{"compound": "monoclinic LaZrFe2Ge2C", "space_group": "No. 8", "method": "r2SCAN", "⟨q_Bader⟩(La) [e]": 1.45, "⟨q_Bader⟩(Zr) [e]": 1.70, "⟨q_Bader⟩(Fe) [e]": 0.29, "⟨q_Bader⟩(Ge) [e]": -1.02, "⟨q_Bader⟩(C) [e]": -1.68}
{"compound": "Sr2GaO3Cl", "space_group": "P4/nmm", "method": "r2SCAN", "⟨q_Bader⟩(Sr) [e]": 1.60, "⟨q_Bader⟩(Ga) [e]": 1.91, "⟨q_Bader⟩(O) [e]": -1.43, "⟨q_Bader⟩(Cl) [e]": -0.81}
{"compound": "triclinic MnV3(PO4)6", "space_group": "No. 1", "method": "r2SCAN+U", "⟨q_Bader⟩(Mn) [e]": 2.17, "⟨q_Bader⟩(V) [e]": 2.47, "⟨q_Bader⟩(P) [e]": 3.91, "⟨q_Bader⟩(O) [e]": -1.38}
{"compound": "MoMnAl2", "space_group": "P4mm", "method": "r2SCAN", "⟨q_Bader⟩(Mo) [e]": -0.79, "⟨q_Bader⟩(Mn) [e]": -1.09, "⟨q_Bader⟩(Al) [e]": 0.94}